When SnB2S4 (P21/c) is calculated with r2SCAN, the elastic constant (C46) is -13.5 GPa.